Calculated properties

Calculations on the point defect Mg(Cu) in ordered CuGa0.5Al0.5O2 in P-3m1, #164 with r2SCAN with HSE06 band edges yield a number of unpaired electrons (q = +1) of 0.00 and a number of unpaired electrons (q = 0) of 1.

With r2SCAN with HSE06 band edges, we obtain for the point defect V(S) in arsenopyrite FeAsS a number of unpaired electrons (q = +1) of 3, a number of unpaired electrons (q = 0) of 2, a number of unpaired electrons (q = -1) of 1 and a number of unpaired electrons (q = -2) of 0.00.

Calculations on the point defect N(Te) in ordered Mg0.5Zn0.5Te in P-4m2, #115 with r2SCAN+rVV10 with HSE06 band edges (remark: further charges may be stable) yield a number of unpaired electrons (q = 0) of 1 and a number of unpaired electrons (q = -1) of 0.00.

Calculations on Mg on Cu's site in BaCu2O2 in I41/amd with r2SCAN with HSE06 band edges yield a number of unpaired electrons (q = +1) of 0.00 and a number of unpaired electrons (q = 0) of 1.

With r2SCAN+rVV10 with HSE06 band edges, we obtain for the point defect Co(Zn) in Cd2ZnTe3 in Cc, #9 a number of unpaired electrons (q = 0) of 3 and a number of unpaired electrons (q = -1) of 2.

With r2SCAN with HSE06 band edges, we obtain for the point defect N(O) in K3Cd2SbO6 in C2/m, #12 (lattice site 4i, frac. coords [0.27, 0, 0.69]) a number of unpaired electrons (q = +1) of 2, a number of unpaired electrons (q = 0) of 1 and a number of unpaired electrons (q = -1) of 0.00.

With r2SCAN with HSE06 band edges, we obtain for Fe on Li's site in Li3AlN2 in Ia-3 a number of unpaired electrons (q = +2) of 5, a number of unpaired electrons (q = +1) of 4 and a number of unpaired electrons (q = 0) of 3.

With r2SCAN+rVV10 with HSE06 band edges, we obtain for the point defect V(Se) in Sr6SeS5 in C2/m, #12 (remark: further charges may be stable) a number of unpaired electrons (q = +2) of 0.00, a number of unpaired electrons (q = +1) of 1 and a number of unpaired electrons (q = 0) of 0.00.

With r2SCAN+rVV10 with HSE06 band edges, we obtain for the point defect Ni(Bi) in Rb3Ac2BiS6 in C2/m, #12 a number of unpaired electrons (q = +3) of 4, a number of unpaired electrons (q = +1) of 0.00, a number of unpaired electrons (q = -1) of 2, a number of unpaired electrons (q = -2) of 1 and a number of unpaired electrons (q = -3) of 0.00.

With r2SCAN with HSE06 band edges, we obtain for the point defect Mn(Cu) in 3R-CuAlO2 a number of unpaired electrons (q = +1) of 5, a number of unpaired electrons (q = 0) of 4 and a number of unpaired electrons (q = -1) of 3.

With r2SCAN with HSE06 band edges, we obtain for S vacancy in BaPd2S4 in P21/m (site 2e at 0.8 0.25 0.51) a number of unpaired electrons (q = +1) of 1 and a number of unpaired electrons (q = 0) of 0.00.

Calculations on Li on Ca's site in Ca3InP3 in Pnma (site 4c at 0.27 0.25 0.29) with r2SCAN with HSE06 band edges (remark: further charges may be stable) yield a number of unpaired electrons (q = 0) of 1 and a number of unpaired electrons (q = -1) of 0.00.

Calculations on Rh vacancy in RhSbP in P21/c with r2SCAN with HSE06 band edges (remark: further charges may be stable) yield a number of unpaired electrons (q = 0) of 1.

Calculations on the point defect Sb(Pb) in Li8PbO6 in R-3, #148 with r2SCAN with HSE06 band edges (remark: further charges may be stable) yield a number of unpaired electrons (q = +1) of 0.00 and a number of unpaired electrons (q = 0) of 1.

Calculations on Nb on Mo's site in Bi10Mo3O24 in C2 (site 4c at 0.13 0.96 0.93) with r2SCAN with HSE06 band edges yield a number of unpaired electrons (q = +1) of 0.00, a number of unpaired electrons (q = 0) of 1 and a number of unpaired electrons (q = -1) of 0.00.

With r2SCAN with HSE06 band edges, we obtain for the point defect V(Ga) in Sr2LaGaO5 in Fmmm, #69 (remark: further charges may be stable) a number of unpaired electrons (q = +1) of 0.00, a number of unpaired electrons (q = 0) of 1, a number of unpaired electrons (q = -1) of 0.00 and a number of unpaired electrons (q = -3) of 0.00.

Calculations on the point defect V(P) in ZnGeAsP in Cc, #9 with r2SCAN with HSE06 band edges yield a number of unpaired electrons (q = +1) of 0.00, a number of unpaired electrons (q = 0) of 1, a number of unpaired electrons (q = -1) of 0.00 and a number of unpaired electrons (q = -3) of 0.00.

With r2SCAN+rVV10 with HSE06 band edges, we obtain for the point defect Sb(Al) in ordered AlSb0.5As0.5 in I-42d, #122 a number of unpaired electrons (q = +2) of 0.00, a number of unpaired electrons (q = +1) of 1, a number of unpaired electrons (q = 0) of 0.00 and a number of unpaired electrons (q = -1) of 1.

With r2SCAN with HSE06 band edges, we obtain for the point defect Ti(Lu) in Lu2Ti4O11 in C2/c, #15 (remark: further charges may be stable) a number of unpaired electrons (q = +1) of 0.00, a number of unpaired electrons (q = 0) of 1, a number of unpaired electrons (q = -1) of 2 and a number of unpaired electrons (q = -2) of 3.

Calculations on the point defect P(S) in RbKS in Pnma, #62 with r2SCAN+rVV10 with HSE06 band edges yield a number of unpaired electrons (q = +2) of 1, a number of unpaired electrons (q = 0) of 1 and a number of unpaired electrons (q = -1) of 0.00.

With r2SCAN with HSE06 band edges, we obtain for the point defect V(O) in NZP-type RbZr2(PO4)3 (Wyckoff position 36f (0.03, 0.2, 0.9)) a number of unpaired electrons (q = +2) of 0.00, a number of unpaired electrons (q = 0) of 0.00, a number of unpaired electrons (q = -1) of 1 and a number of unpaired electrons (q = -2) of 2.

With r2SCAN with HSE06 band edges, we obtain for the point defect V(Y) in orthorhombic Y2TiO5 (4c site (0.14, 0.25, 0.56)) a number of unpaired electrons (q = -2) of 1 and a number of unpaired electrons (q = -3) of 0.00.

Calculations on the point defect S(i) in MgHg2S3 in Cmc21, #36 with r2SCAN+rVV10 with HSE06 band edges (remark: further charges may be stable) yield a number of unpaired electrons (q = +4) of 0.00, a number of unpaired electrons (q = +3) of 1, a number of unpaired electrons (q = +2) of 0.00 and a number of unpaired electrons (q = 0) of 0.00.

Calculations on the point defect Ba(Ca) in Ba2CaWO6 in I4/m, #87 with r2SCAN with HSE06 band edges yield a number of unpaired electrons (q = +2) of 0.00, a number of unpaired electrons (q = +1) of 1 and a number of unpaired electrons (q = 0) of 0.00.

Calculations on the point defect V(Ga) in AgGaS2 in Pna21, #33 with r2SCAN with HSE06 band edges (remark: further charges may be stable) yield a number of unpaired electrons (q = +2) of 1, a number of unpaired electrons (q = +1) of 0.00, a number of unpaired electrons (q = -1) of 0.00, a number of unpaired electrons (q = -2) of 1 and a number of unpaired electrons (q = -3) of 0.00.

Calculations on the point defect Mn(Zn) in ordered Cd0.25Zn0.75Se in P-4m2, #115 (2f position, fractional coordinates 0.5, 0.5, 0.26) with r2SCAN+rVV10 with HSE06 band edges yield a number of unpaired electrons (q = 0) of 5.

With r2SCAN with HSE06 band edges, we obtain for the point defect V(S) in Al2CS in I-42d, #122 (remark: further charges may be stable) a number of unpaired electrons (q = +2) of 0.00, a number of unpaired electrons (q = +1) of 1 and a number of unpaired electrons (q = 0) of 0.00.

With r2SCAN+rVV10 with HSE06 band edges, we obtain for the point defect V(Ga) in CdGa4Sb4Se in R3m, #160 (on the 3a site, fractional coordinates 0, 0, 0.4) (remark: further charges may be stable) a number of unpaired electrons (q = -2) of 1 and a number of unpaired electrons (q = -3) of 0.00.